Computed values

Calculations on Ir1 Mn1 Rh2 (I-4m2) with DFT-r2SCAN yield a conventional cell volume (8 atoms) of 110.4 Å³.
With PET-OMat-S (machine-learned potential), we obtain for Ir2Tl5 (C2/c) a unit cell volume of 688.4 Å³ and a number of atoms in the cell of 28.